Calculations on MgCrO4 (space group Cmcm) (temperature: 300) with DFT (r2SCAN) yield a share of the heat-carrying phonons' scattering that is by four-phonon collisions at 300 K by the Boltzmann equation in r2SCAN of 9 % and a free path beyond which half of the heat is carried at 300 K by the Boltzmann equation in r2SCAN of 23.3 nm.